DFT results

Within MACE-MPA-0 (machine-learned potential), Ga4AlP4As (Imm2) is found to have a unit cell volume of 427.2 Å³ and a number of formula units Z of 2.
Ag₂Au₄Ca (I4/mmm) was studied in WC, where its unit cell volume equals 270.3 Å³ and its number of atoms in the cell equals 14.